Simulation summary

a GaSe/WTeS heterobilayer was studied in HSE06 with r2SCAN's spin-orbit shift, where its calculated E_g(WTeS) equals 1.65 eV and its calculated E_g(GaSe) equals 2.98 eV.

Ag1 Hf4 Pd1 in P4/mmm was studied in r²SCAN, where its real part of the relative permittivity at 633 nm equals 4.7 and its imaginary dielectric function ε_2(633 nm) equals 21.

Within a dielectric-dependent hybrid with spin–orbit coupling, the β-(AlxGa1−x)2O3 (x = 0.25)–β-AlInxGa1−xO3 (x = 0.25) heterointerface, (001) orientation, at the in-plane lattice constant of β-Al1.25Ga0.75O3 is found to have an E_c(β-AlIn0.25Ga0.75O3) - E_c(β-Al0.5Ga1.5O3) of 0.053 eV, a calculated E_g(β-Al0.5Ga1.5O3) of 5.703 eV and a calculated E_g(β-AlIn0.25Ga0.75O3) of 5.860 eV.

Ba5LaSi6 in Pnma was studied in r²SCAN (remark: metallic, and in good metals electrons carry most of the heat), where its K/μ equals 1.55, its longitudinal speed of sound equals 3.90 km/s, its shear-wave speed c_s equals 2.30 km/s, its mean acoustic wave velocity equals 2.55 km/s, its Debye characteristic temperature equals 239 K and its minimum lattice contribution to the thermal conductivity equals 0.47 W/(m·K).